With r2SCAN+rVV10, we obtain for Tl4TeSe5 (space group I4/m) a cohesive energy of 2.82 eV atom⁻¹, a Fermi-level density of states of 0.53 per eV per atom, a bare Sommerfeld coefficient of 12.4 mJ/(mol K²), a calculated density of 8.16 g/cm3 and a DFT+SOC formation energy of -0.237 eV atom⁻¹.
Calculations on LuU4O4S5 (space group I4/mmm) with r²SCAN yield a cohesive energy of 6.53 eV atom⁻¹, a Fermi-level density of states of 0.32 per eV per atom, a bare Sommerfeld coefficient of 10.5 mJ/(mol K²), a calculated density of 8.89 g/cm3 and a DFT+SOC formation energy of -2.795 eV atom⁻¹.
With r²SCAN, we obtain for AgIn12Ga6 (space group R-3) a cohesive energy of 2.50 eV atom⁻¹, a Fermi-level density of states of 0.39 per eV per atom, a bare Sommerfeld coefficient of 17.5 mJ/(mol K²) and a calculated density of 6.76 g/cm3.
With r²SCAN, we obtain for Nb2Mn3Fe (space group C2) a cohesive energy of 4.55 eV atom⁻¹, a Fermi-level density of states of 0.85 per eV per atom, a bare Sommerfeld coefficient of 12.00 mJ/(mol K²) and a calculated density of 7.91 g/cm3.